Calculated properties

trigonal MgSc2GaZrN5 (P3m1) by r2SCAN -> mean atomic volume 11.6 Å^3/atom
monoclinic BaIn2HfF8 (P2/m) by r2SCAN -> absolute value of the nuclear quadrupole coupling constant of indium 121 MHz, highest nuclear quadrupole resonance frequency of indium 20.0 MHz, principal EFG component Vzz at the Hf site 32.2 ×10²¹ V/m², asymmetry parameter η of the Hf EFG tensor 0.33, absolute value of the nuclear quadrupole coupling constant of hafnium 2620 MHz, highest nuclear quadrupole resonance frequency of hafnium 555 MHz
cubic Ca6Si2O (Fm-3m) by r2SCAN -> pressure coefficient of the band gap dE_g/dP -23.5 meV/GPa, calculated dE_g/d ln V 1.12 eV, calculated volume deformation potential of the minimum direct band gap 1.60 eV, bulk modulus (K) 47.6 GPa
Mg2Zn3S5 (R3m), +3.38% shear strain between [1-100] and [11-20] by PBEsol -> lowest zone-centre optic mode frequency (negative when imaginary) 44.07 cm-1